Computed values

MACE-MPA-0 (machine-learned potential) run on In3ZrHf3 [P63/m] finished: shear modulus (Hill average) = 32.10 GPa, Young's modulus (Hill average) = 85.74 GPa, elastic constant C11 = 140.4 GPa, elastic constant C12 = 68.91 GPa, elastic constant C13 = 64.13 GPa, elastic constant C33 = 112.6 GPa
PBEsol run on RuCs4O4 [C2/m] finished: shear modulus (Hill average) = 11.94 GPa, Young's modulus (Hill average) = 31.07 GPa, largest spin moment on one atom = 1.028 μB, Poisson's ratio (Hill average) = 0.301, longitudinal speed of sound in a polycrystal = 2.782 km/s, transverse speed of sound in a polycrystal = 1.485 km/s
SevenNet-0 (machine-learned potential) run on NiFe2B2 [P4/mbm] finished: shear modulus (Hill average) = 105.3 GPa, Young's modulus (Hill average) = 278.2 GPa, elastic constant C11 = 410.8 GPa, elastic constant C12 = 245.4 GPa, elastic constant C13 = 199.0 GPa, elastic constant C33 = 289.6 GPa
MACE-MPA-0 (machine-learned potential) run on La6As2SbP3 [C2/m] finished: shear modulus (Hill average) = 41.53 GPa, Young's modulus (Hill average) = 102.1 GPa, highest zone-centre vibration of the computed cell = 228.9 cm⁻¹, Poisson's ratio (Hill average) = 0.229, longitudinal speed of sound in a polycrystal = 4.588 km/s, transverse speed of sound in a polycrystal = 2.721 km/s
PBEsol run on Be3HgS3Se [R3m] (remark: doubtful: two programs disagree under PBEsol) finished: shear modulus (Hill average) = 23.57 GPa, Young's modulus (Hill average) = 64.27 GPa, Poisson's ratio (Hill average) = 0.363, longitudinal speed of sound in a polycrystal = 4.744 km/s, transverse speed of sound in a polycrystal = 2.197 km/s, elastic Debye temperature = 285.9 K
rev-vdW-DF2 run on ordered CrSeCl0.5I0.5 [Pmm2] finished: shear modulus (Hill average) = 21.21 GPa, Young's modulus (Hill average) = 51.41 GPa, largest spin moment on one atom = 2.981 μB, Poisson's ratio (Hill average) = 0.212
MACE-MPA-0 (machine-learned potential) run on AuInS2 [R-3m] finished: shear modulus (Hill average) = 16.74 GPa, Young's modulus (Hill average) = 46.14 GPa, elastic constant C11 = 69.42 GPa, elastic constant C12 = 40.07 GPa, elastic constant C13 = 51.73 GPa, elastic constant C33 = 215.2 GPa
PET-OMAD-S (machine-learned potential) run on Sn4CuAu2 [R-3m] finished: shear modulus (Hill average) = 19.26 GPa, Young's modulus (Hill average) = 53.29 GPa, elastic constant C11 = 98.81 GPa, elastic constant C12 = 64.00 GPa, elastic constant C13 = 62.32 GPa, elastic constant C33 = 114.6 GPa
EAM (force field) run on Cu4PtTi [F-43m] finished: shear modulus (Hill average) = 66.56 GPa, Young's modulus (Hill average) = 176.1 GPa, elastic constant C11 = 238.7 GPa, elastic constant C12 = 129.4 GPa, elastic constant C44 = 75.95 GPa, Poisson's ratio (Hill average) = 0.323
MACE-MPA-0 (machine-learned potential) run on Ir4Sb3AsTe4 [Cm] finished: shear modulus (Hill average) = 65.63 GPa, Young's modulus (Hill average) = 167.7 GPa, highest zone-centre vibration of the computed cell = 211.5 cm⁻¹, energy of mixing from IrAsTe and IrSbTe in the Pmn21 structure = 13.18 meV/atom, Poisson's ratio (Hill average) = 0.278, longitudinal speed of sound in a polycrystal = 4.527 km/s
PET-OMat-S+D3(BJ) (machine-learned potential) run on Ba4SbBr5 [Immm] finished: shear modulus (Hill average) = 10.72 GPa, Young's modulus (Hill average) = 27.71 GPa, highest zone-centre vibration of the computed cell = 129.3 cm⁻¹, Poisson's ratio (Hill average) = 0.293, longitudinal speed of sound in a polycrystal = 2.935 km/s, transverse speed of sound in a polycrystal = 1.588 km/s
r2SCAN run on In2CdCu2Se5 [Cm] finished: shear modulus (Hill average) = 21.11 GPa, Young's modulus (Hill average) = 56.56 GPa, Poisson's ratio (Hill average) = 0.340, longitudinal speed of sound in a polycrystal = 3.922 km/s, transverse speed of sound in a polycrystal = 1.933 km/s, elastic Debye temperature = 219.8 K